Calculated properties

r2SCAN+rVV10 run on BiSrO2I in Cmcm finished: density = 6.64 g/cm³, energy above competing phases = -102 meV/atom, cohesive energy = 4.36 eV/atom
r2SCAN run on Sr2TiReO6 in I4/m finished: density = 6.87 g/cm³, cohesive energy = 6.18 eV/atom, states at Fermi level = 0.084 per eV per atom
r2SCAN run on Tl2Li2SiO4 in P2_1 finished: density = 6.03 g/cm³, energy above competing phases = 33 meV/atom, cohesive energy = 4.61 eV/atom
r2SCAN run on TlS in Pnma finished: density = 6.57 g/cm³, energy above competing phases = 47 meV/atom, cohesive energy = 2.81 eV/atom; vs measured: TlS (tetragonal, I4/mcm): density = 7.61 g/cm³
r2SCAN+rVV10 run on HfSiTe in P4/nmm finished: density = 8.35 g/cm³, energy above competing phases = -23 meV/atom, cohesive energy = 5.48 eV/atom, states at Fermi level = 0.21 per eV per atom; vs measured: density = 8.47 g/cm³ (calculated from lattice parameters)
r2SCAN run on ZrPdRa2O6 in Fm-3m finished: density = 8.69 g/cm³, energy above competing phases = 42 meV/atom, cohesive energy = 5.50 eV/atom
PBE run on hexagonal BiNa3 in P6_3/mmc finished: density = 3.64 g/cm³, energy above competing phases = -197 meV/atom, cohesive energy = 1.84 eV/atom, states at Fermi level = 0.01 per eV per atom; vs measured: density = 3.7 g/cm³ (hexagonal, calculated density)
PBE run on Au2MgGd in P6_3/mmc finished: density = 10.86 g/cm³, energy above competing phases = -23 meV/atom, cohesive energy = 3.58 eV/atom, states at Fermi level = 0.75 per eV per atom
r2SCAN run on NiLiAs in P6_3/mmc finished: density = 6.04 g/cm³, cohesive energy = 3.50 eV/atom, states at Fermi level = 0.42 per eV per atom
r2SCAN run on Bi2Mn3Sb in P6_3/mmc finished: density = 8.27 g/cm³, energy above competing phases = 4 meV/atom, cohesive energy = 2.90 eV/atom, states at Fermi level = 0.38 per eV per atom
r2SCAN+rVV10 run on Sn2InKS6 in P1 finished: density = 3.55 g/cm³, cohesive energy = 3.63 eV/atom; vs measured: Sn2InKS6 (trigonal, R-3m): density = 3.498 g/cm³ (X-ray density)
r2SCAN run on GaZn4Cu5 in P4/mmm finished: density = 8.57 g/cm³, energy above competing phases = 28 meV/atom, cohesive energy = 2.91 eV/atom, states at Fermi level = 0.23 per eV per atom